Computed values

compound & symmetry & system & theory & remark & result \\
\hline
rhombohedral Y$_{3}$MgIr$_{8}$ & R3m & - & r2SCAN & - & Im ε$_{inter}$ at ħω = 3 eV 13; Im ε$_{inter}$ at ħω = 5 eV 7.1 \\
AlN & P42/mnm & N vacancy & r²SCAN with HSE06 band edges & - & charge-state transition level (+2/+3) referenced to the VBM 0.51 eV; charge-state transition level (+2/+3) under the CBM 4.69 eV; charge-state transition level (+1/+2) referenced to the VBM 0.89 eV; charge-state transition level (+1/+2) under the CBM 4.32 eV; charge-state transition level (0/+1) referenced to the VBM 4.09 eV; charge-state transition level (0/+1) under the CBM 1.12 eV \\
monoclinic Na$_{4}$MgTeO$_{6}$ & C2 & O vacancy defect, 4c site (0.23, 0.48, 0.3) & r²SCAN with HSE06 band edges & further charges may be stable & emission bandwidth at 300 K for hole capture by a center of charge 0 0.69 eV \\
CsCl-type PdAl & - & Sn substituting for Pd, 12.5% Sn doping & WC & - & average DOS within approximately ±0.4 eV of the Fermi level 0.242 states/eV per atom \\
tetragonal Li$_{6}$S$_{2}$Se & I4/mmm & +1.5% biaxial strain in (001), no Poisson relaxation & PBEsol & - & lowest zone-center optical phonon frequency (negative if imaginary) 115.4 cm⁻¹; relative permittivity ε$_{r}$ (electronic contribution, averaged over directions) 4.097; orientationally averaged refractive index in the long-wavelength limit 2.024; signed birefringence (n$_{ε}$ − n$_{ω}$) -0.003 \\
monoclinic C$_{16}$H$_{13}$ClN$_{2}$O$_{3}$ & Cc & - & r²SCAN+rVV10 & - & H–O nearest-neighbor distance 0.97 Å; H–N nearest-neighbor distance 1.05 Å; C–H nearest-neighbor distance 1.08 Å; C–O nearest-neighbor distance 1.25 Å; C–N nearest-neighbor distance 1.29 Å; nearest-neighbour spacing d(C–C) 1.36 Å \\
hexagonal LaRu$_{3}$B$_{2}$ (0001) & P6/mmm & terminated by 3 Ru, with LaB$_{2}$ beneath & r2SCAN & - & E$_{vac}$ − E$_{F}$ 4.28 eV \\
Si$_{0.71875}$Ge$_{0.28125}$/Si$_{0.65625}$Ge$_{0.34375}$ heterojunction (substrate: Si$_{0.75}$Ge$_{0.25}$(001)) & - & - & HSE06 + SOC & - & conduction band step from Si$_{0.71875}$Ge$_{0.28125}$ to Si$_{0.65625}$Ge$_{0.34375}$ 0.0440 eV; valence band step from Si$_{0.65625}$Ge$_{0.34375}$ to Si$_{0.71875}$Ge$_{0.28125}$ -0.0643 eV; computed band gap of Si$_{0.71875}$Ge$_{0.28125}$ 1.02 eV; computed band gap of Si$_{0.65625}$Ge$_{0.34375}$ 0.996 eV \\
monoclinic ordered Ba$_{0.5}$Sr$_{0.5}$NiZnSiGe & P2 & superlattice, 2/2 stacking & HSE06 & - & formation enthalpy -0.36 eV atom⁻¹ \\
monoclinic Ca$_{2}$LuRuO$_{6}$ & P2$_{1}$/c & - & r2SCAN & - & cell volume per atom 12.4 A^3/atom \\
Sr2Ca2Bi2Se & I4/mmm & at 1 GPa & ωB97X & - & computed lowest direct bandgap 4.410 eV; median optical transition energy E$_{med}$ 6.986 eV \\
tetragonal NdPt$_{3}$B & P4mm & valence-band holes & r²SCAN + SOC & The undoped crystal's own electrons and holes change the coefficient by 10 μV/K or more up to 10²¹ per cm³ at 300 K, up to 10²¹ at 600 K and up to 10²¹ at 900 K, and the second set's often at heavier doping and lower temperature too. Those values, of which some even have their sign reversed, hang on the overlap, and on giving electrons and holes the same relaxation time. r2SCAN can close a real gap. In the DFT code and without spin-orbit coupling, HSE06 gives these bands no gap & S at carrier concentration 1e+18 cm⁻³ and T = 900 K -4 uV/K; S at carrier concentration 1e+19 cm⁻³ and T = 900 K -4 uV/K; S at carrier concentration 1e+20 cm⁻³ and T = 900 K -3 uV/K; S at carrier concentration 1e+21 cm⁻³ and T = 900 K 3 uV/K \\